Calculated properties

[optPBE-vdW] P2OS2 (No. 36): volume of the unit cell (Z = 4) = 422.4 Å³, volume per atom = 21.12 Å³
[r²SCAN] LiLa4NiO8 (No. 65): volume of the unit cell (28 atoms) = 362.6 Å³
[r²SCAN] Nb15Al3Sn2 (No. 10): volume of the unit cell = 1083 Å³, number of formula units Z = 3
[PBE] Pd2HgAg (No. 12): volume of the unit cell (8 atoms) = 138.1 Å³